With r²SCAN+SOC, we obtain for hole-type charge carriers in D024 TiPt3 [P63/mmc] (remark: The undoped crystal's own electrons and holes change the coefficient by 10 μV/K or more up to 10²¹ per cm³ at 300 K, up to 10²¹ at 600 K and up to 10²¹ at 900 K, and the second set's often at heavier doping and lower temperature too. Those values, of which some even have their sign reversed, hang on the overlap, and on giving electrons and holes the same relaxation time. HSE06 gives these bands no gap) a highest power factor over relaxation time (300 K) of 16 ×10¹⁰ W/(m K² s), a highest power factor over relaxation time (600 K) of 25 ×10¹⁰ W/(m K² s) and a highest power factor over relaxation time (900 K) of 31 ×10¹⁰ W/(m K² s). With HSE06, we obtain for Ba2Cu2O3 (1 0 0) [C2/m] (terminated by O over Ba, from the bulk band edges) a surface electron affinity of 0.97 eV. With r²SCAN, we obtain for pyrochlore Pt2In2O7 an electron Frohlich coupling of 0.899, an electron polaron binding of 36 meV, an electron polaron mass of 0.48 m_e, a hole Frohlich coupling of 2.12, a hole polaron binding of 86 meV and a hole polaron mass of 3.9 m_e. Calculations on AgBr(100) (Fm-3m)/Ba3In2O6(001) (I4/mmm) with r²SCAN+rVV10 yield a work of separation of 0.913 J/m², a shortest distance across of 2.36 Å and an interface dipole of 2.44 eV. Calculations on LaRuSi2 [P21/m] with r²SCAN yield a mean on site force constant (La) of 123 N/m, a mean on site force constant (Ru) of 223 N/m and a mean on site force constant (Si) of 149 N/m. Calculations on CoNiCu3 [Imm2] with GGA-PBEsol yield a formation energy of 0.06 eV/atom. Calculations on Fe3RhPt2 [P4/mmm] with r²SCAN yield a net magnetic moment of 0.00 μB/atom. With r²SCAN, we obtain for VCu2 [Immm] a density of states within about 0.2 eV of the Fermi level of 0.616 states/eV per atom, a mean Fermi velocity of 2.928 10⁵ m/s, a shear modulus (Hill average) of 51.50 GPa, a Young's modulus (Hill average) of 141.3 GPa, a Poisson's ratio (Hill average) of 0.372 and a longitudinal speed of sound in a polycrystal of 5.535 km/s. With r²SCAN, we obtain for SrCo2GaN [Cmcm] a field gradient Vzz (N) of -1.50 ×10²¹ V/m², a field gradient's asymmetry (N) of 0.69, a quadrupole coupling size (N) of 0.740 MHz and a highest NQR line (N) of 0.683 MHz. With r²SCAN, we obtain for the In2AsP(110)/Ni2Ge interface an interface energy of 0.887 J/m². With PET-OMat-S (machine-learned potential), we obtain for InGa2Al3As6 [P3m1] a lowest optical phonon at the zone centre (negative if imaginary) of 33.93 cm⁻¹. With HSE06, we obtain for Ca3InN3 [Cmcm] a theoretical band gap of 0.94 eV. Calculations on MgHg3Te4 (0 1 0) [Pmn21] (terminated by Hg2Te2 over MgHgTe2) with r²SCAN+rVV10 yield an outer atoms move out from slab middle (Te) of 0.25 Å and an outer atoms move out from slab middle (Hg) of -0.72 Å. With r²SCAN, we obtain for HfPdIn [P-62c] a mean Bader charge (Hf) of 1.62 e, a mean Bader charge (Pd) of -1.49 e and a mean Bader charge (In) of -0.13 e. Calculations on 4H-SiC(0001)/TiC(111) heterointerface with Pt atoms occupying Ti sites (3.05×10¹⁴ atoms/cm²) with r²SCAN (remark: a lone dopant may differ; an idealized interface; this method failed its lab check on Si and Ge) yield a segregation energy (from the interior of TiC) of -2.07 eV and a shift of the electron barrier (doped less clean) of -0.38 eV. Calculations on Sc3SeS2 [Immm] with optPBE-vdW yield a density of states within about 0.4 eV of the Fermi level of 0.585 states/eV per atom. With r²SCAN, we obtain for Sc6SbSe2S3 [C2/m] a width of hyperbolic range of 0.48 eV and a mean interband ε2 from 800 to 2500 nm of 20. Calculations on BiCuO3 [P21/c] with r²SCAN yield a vibrational free energy (50 K) of 60 meV/atom, a vibrational free energy (100 K) of 57 meV/atom, a vibrational free energy (200 K) of 45 meV/atom, a vibrational free energy (298 K) of 25 meV/atom, a vibrational free energy (600 K) of -74 meV/atom and a vibrational free energy (1000 K) of -261 meV/atom. Calculations on Rb2HgI2F2 [I4/mmm] with r²SCAN shifted to the HSE06 gap+SOC yield a refractive index at 589 nm (across c) of 1.83 and a refractive index at 589 nm (along c) of 2.18. With r²SCAN, we obtain for Mg3HgS4 [Pmn21] a rms displacement along one axis (Mg, 0 K) of 6.0 pm, a rms displacement along one axis (Mg, 300 K) of 11.6 pm, a rms displacement along one axis (S, 0 K) of 5.4 pm, a rms displacement along one axis (S, 300 K) of 10.9 pm, a rms displacement along one axis (Hg, 0 K) of 4.4 pm and a rms displacement along one axis (Hg, 300 K) of 14.7 pm. Calculations on PbSi3 [P-4m2] with MACE-MPA-0 (machine-learned potential) yield a bulk modulus of 57 GPa. With r²SCAN+rVV10, we obtain for Ag3SiTe4 [I-42m] an elastic constant (C11) of 55.2 GPa, an elastic constant (C12) of 47.0 GPa, an elastic constant (C13) of 46.6 GPa, an elastic constant (C33) of 59.0 GPa, an elastic constant (C44) of 13.5 GPa and an elastic constant (C66) of 14.3 GPa. With r²SCAN+rVV10, we obtain for Cs3RbCl4 [Cmmm] a field gradient Vzz (Rb) of 0.61 ×10²¹ V/m², a field gradient's asymmetry (Rb) of 0.75, a quadrupole coupling size (Rb) of 1.96 MHz and a highest NQR line (Rb) of 1.07 MHz. Calculations on Cs2CdZn3F12 [R-3m] with r²SCAN yield a volume of 16.1 Å³/atom.